Crystal; Symmetry; System; Method; Remark; Longitudinal speed of sound in a polycrystal [km/s]; Transverse speed of sound in a polycrystal [km/s]; Elastic Debye temperature [K]
Ga2AlB2P5; #8; -; PET-OMat-S (machine-learned potential); -; 7.539; 4.500; 579.1
lead oxide (PbO); #225; fixed BaO cell; PET-OMAD-S (machine-learned potential); -; 2.431; 1.345; 162.0
La-Ga compound La5Ga; #65; -; GGA-PBEsol; doubtful: it relaxed to a cell whose proportions differ from the given one's by over 8%; 2.672; 1.543; 164.5
In2GaAlSb2AsP; #8; -; SevenNet-l3i5 (machine-learned potential); -; 4.016; 2.150; 232.8
Ta-Pt compound Ta3Pt; #223; -; HISS; -; 4.879; 2.691; 346.6
Ti6In2CN; #225; -; GGA-PBEsol; -; 6.564; 3.537; 481.6
Ti6Nb2CN; #225; -; HSE; -; 7.337; 4.025; 546.8
ReOs; Pmma; -; r²SCAN; -; 5.866; 3.371; 458.9